Cu₂La [P6/mmm, No. 191] by GGA-PBEsol => conventional cell volume (Z = 1) 59.33 Å³
Sn₆Ir₄Zr [I4̄2m, No. 121] by GGA-PBEsol => conventional cell volume 457.6 Å³, number of formula units Z 2
Ti₅Se₄ [I4/m, No. 87] by PET-OMat-S (machine-learned potential) => conventional cell volume (Z = 2) 330.9 Å³, volume per atom 18.38 Å³
Cu3P [P63/mmc] by GGA-PBEsol => conventional cell volume (8 atoms) 99.00 Å³, volume per atom 12.38 Å³
TaNb2Al9 [C2/m] by GGA-PBEsol => conventional cell volume 374.4 Å³, number of formula units Z 2
Al₂TiBi₃O₉ [P4/mmm, No. 123] by vdW-DF-C09 => conventional cell volume 169.8 Å³, number of formula units Z 1
Cr₄K₃O₁₂ [R3, No. 146] by r2SCAN+U => conventional cell volume (hexagonal axes, Z = 3) 901.7 Å³
GeSn₄SeTe₄ [I4mm, No. 107] by GGA-PBE => conventional cell volume 625.5 Å³, number of formula units Z 2, volume per atom 31.27 Å³